Crystal & Symmetry & Theory & Remark & Result \\
\hline
Cu3 Hf1 Mn1 Zn1 & R3m, No. 160 & vdW-DF2 & not the ground state & unit cell volume (hexagonal axes, Z = 3) 275.1 Å³; volume per atom 15.28 Å³ \\
Ge2 S3 Sn2 Te1 & Pm, No. 6 & rev-vdW-DF2 & - & unit cell volume 199.1 Å³; number of atoms in the cell 8 \\
C$_{6}$H$_{18}$Cl$_{2}$N$_{2}$O$_{2}$ & P-1, No. 2 & r2SCAN+rVV10 & - & unit cell volume (60 atoms) 513.0 Å³; volume per atom 8.550 Å³ \\
Mg8 Pd1 & I4/mmm, No. 139 & r2SCAN+rVV10 & - & unit cell volume 367.7 Å³; number of formula units Z 2 \\